First-principles data

1. SrCaIn4P4 (space group P-3m1): HSEsol net magnetic moment 0.00 μB/formula unit
2. NaNd2Co2Si2 (space group I4/mmm): r²SCAN+rVV10 (remark: 4f moments left out; the magnetic order is undecided) net magnetic moment per formula unit 1.20 μB
3. NbCrBa₂S₆ (space group Fm3̄m, #225): HSE06 hybrid DFT (remark: not the ground state) total spin moment 3.0 μB per formula unit
4. Zr₅SiSb₃ (space group P6₃/mcm, #193): r2SCAN meta-GGA total spin moment 0.00 μB per formula unit
5. Tl3FeCl6 (space group Cmc21): r²SCAN+U+rVV10 net magnetic moment 0.00 μB/formula unit
6. TaNiMg₂O₆ (space group R3, #146): r²SCAN+U (remark: the magnetic order is undecided) net magnetic moment 1.0 μB per formula unit
7. K2MnReF12 (space group R-3m): MS-PBEl (remark: another spin order may be lower) net moment 4.0 μB/formula unit
8. RbRhUS3 (space group Cmcm): r2SCAN meta-GGA net moment per formula unit 0.00 μB
9. AlIn₃ (space group R3̄m, #166): r2SCAN meta-GGA magnetic moment per formula unit 0.00 μB
10. OsK₂O₄ (space group I4/mmm, #139): r2SCAN meta-GGA (remark: the magnetic order is undecided) total magnetic moment 1.25 μB/formula unit
11. InTe (space group P3m1, #156): r²SCAN+rVV10 magnetic moment 0.00 μB per formula unit
12. Na2SrHgSb2 (space group Pmn21): r²SCAN+rVV10 total spin moment 0.00 μB/formula unit
13. BaLaPd2Sb2 (space group P-3m1): r2SCAN meta-GGA total spin moment per formula unit 0.00 μB
14. MgLu₂Se₄ (space group P2/m, #10): r²SCAN+rVV10 magnetic moment per formula unit 0.00 μB
15. VWSe₂Te₂ (space group P3m1, #156): rev-vdW-DF2 (remark: another spin order may be lower) total spin moment 0.82 μB/formula unit
16. CrRb₄S₄ (space group P4̄3m, #215): optB88-vdW (remark: another spin order may be lower) total spin moment per formula unit 2.00 μB